DFT results

Compound; Space group; Functional; Spread of the superconducting gap over the Fermi surface in r2SCAN [%]; Coherence length without defects in r2SCAN [nm]; London penetration depth without defects in r2SCAN [nm]; Product of λ and the phonons' mean square energy in r2SCAN [meV²]; Logarithmic mean energy of the phonons that couple in r2SCAN [meV]
Sc5AsSe4; #71; r2SCAN; 64; 168; 48; 192; 15.4